Computed values

Within PBEsol+D3(BJ), PNF2 (space group Cmc21) is found to have a unit cell volume of 199.8 Å³ and a number of formula units Z of 4.
Within r2SCAN+U, CaUMoO₆ (space group P1̄, No. 2) is found to have a volume of the conventional unit cell (Z = 2) of 232.4 Å³.
ordered Si₀.₅Ge₀.₅O₂ (space group P6₃mc, No. 186) was studied in PBEsol, where its cell volume V (12 atoms) equals 226.8 Å³.
Within r2SCAN, KOs(PO₄)₂ (space group R3̄, No. 148) is found to have a volume of the conventional unit cell (hexagonal axes) of 501.5 Å³ and a number of atoms in the cell of 36.
Within r2SCAN+rVV10, TiSTe (space group Aem2, No. 39) is found to have a unit-cell volume of 290.3 Å³ and a number of atoms in the cell of 12.
Heusler Co₂FeGe (space group Fm3̄m, No. 225) was studied in HSE06, where its unit cell volume (Z = 4) equals 187.0 Å³.
Within MS1, HfAgCuAl (space group F4̄3m, No. 216) is found to have a volume of the unit cell (16 atoms) of 256.3 Å³.
Within PBE, Ga₂O₃ (gallium sesquioxide) (space group R3̄, No. 148) is found to have a unit cell volume (hexagonal axes) of 316.6 Å³ and a number of atoms in the cell of 30.
B₂S₂Te₉ (space group C2, No. 5) was studied in HSE06+D3(BJ), where its volume of the conventional unit cell (Z = 2) equals 697.8 Å³.
Within MACE-MPA-0+D3(BJ) (machine-learned potential), SiS2-type beryllium dibromide is found to have a unit-cell volume (Z = 4) of 322.1 Å³.
Within r2SCAN, ThCr2Si2-type SrCo₂Si₂ is found to have a cell volume of 165.4 Å³ and a number of atoms in the cell of 10.
Within r2SCAN, Ba₄YBi₂TaO₁₂ (space group P2/m, No. 10) is found to have a cell volume (20 atoms) of 316.4 Å³.
CuGaSe₂ (CGSe) (space group Pna2₁, No. 33) was studied in r2SCAN+rVV10, where its cell volume V (Z = 4) equals 344.5 Å³.
C₁₅H₉BrCl₂O (space group P1̄, No. 2) was studied in r2SCAN+rVV10, where its volume of the unit cell (Z = 2) equals 634.5 Å³.
Within r2SCAN+SOC, LiGaSnS₄ (space group I4̄, No. 82) is found to have a conventional cell volume (Z = 2) of 328.2 Å³ and a volume per atom of 23.44 Å³.
Ba2SnGeO6 (space group P4/mmm) was studied in MACE-MPA-0 (machine-learned potential), where its unit cell volume equals 136.4 Å³, its number of atoms in the cell equals 10 and its volume per atom equals 13.64 Å³.